1. ordered Hg₀.₅Cd₀.₅O (space group C2/m, No. 12): r2SCAN+rVV10 formation energy -0.89 eV per atom
2. SnRb₂Br₅Cl (space group I4mm, No. 107): HSE calculated least direct gap 2.18 eV
3. BaZnO2 (space group P3121), (11-22) surface: r2SCAN+rVV10 surface energy 1.09 J/m²
4. IrRuThAs₂ (space group P4/nmm, No. 129): r²SCAN volume 18.3 Å³ per atom
5. AuTlS₂ (space group P4/mbm, No. 127): GGA-PBEsol net magnetic moment 0.00 μB per atom
6. paraelectric SbSI: r2SCAN+D4 with independent particles and r2SCAN+D4's gap, at long wavelengths long-wave birefringence by independent particles 0.706, long-wave refractive index by independent particles 3.17 [experimental value: SbSI (phase not stated): refractive index 3.8 (single crystal, greatest principal value, typical value)]
7. Ir₃CrKP₄ (space group P2, No. 3): r²SCAN volume 23.0 Å³ per atom
8. BiPtSr₂ (space group I4/mmm, No. 139): r2SCAN+rVV10 formation energy -0.80 eV per atom
9. B1 NaBr, -1% biaxial strain in the (110) plane: SCAN hole mass (harmonic mean over directions) 1.099 m_e, energy relative to the unstrained cell 0.816 meV/atom, mean in-plane stress, positive in tension -0.470 GPa
10. CoCsCl₃ (space group P6₃/mmc, No. 194): r2SCAN+rVV10 formation energy -1.66 eV per atom
11. Cd₂MgSe₃ (space group P3m1, No. 156): HSE06@PBE calculated band gap 1.87 eV
12. AlLa₃O (space group Pm3̄m, No. 221): anisotropic Eliashberg theory in r2SCAN superconducting temperature by anisotropic Eliashberg theory in r2SCAN 0.0 K
13. AlHg₂NaBr₆ (space group P1, No. 1): r2SCAN+rVV10 net magnetic moment 0.00 μB per atom
14. Pb₂Hf₃C₂ (space group R3̄m, No. 166): r²SCAN calculated band gap 0.00 eV
15. alpha-Ti (space group P63/mmc), at 10 GPa: GGA-PBEsol bulk modulus 153 GPa [experimental value: Ti (P63/mmc) at ambient pressure: bulk modulus 108 GPa (polycrystal, 293 K)]
16. CdK₂Te₂ (space group Ibam, No. 72): GGA-PBE formation energy -0.88 eV per atom